{"compound": "CaHfSb", "space_group": "P4/nmm", "method": "DFT (r2SCAN)", "cell volume V [Å³]": 156.8, "number of formula units Z": 2}
{"compound": "MgAl2Se4", "space_group": "P-42m", "method": "DFT (r2SCAN)", "cell volume V [Å³]": 177.1, "number of atoms in the cell": 7}
{"compound": "InGa5As6", "space_group": "Cm", "method": "DFT (PBE)", "cell volume V (24 atoms) [Å³]": 596.8}
{"compound": "Ga2SiS", "space_group": "I-42d", "method": "hybrid DFT (HSE06)", "cell volume V [Å³]": 347.4, "number of atoms in the cell": 16}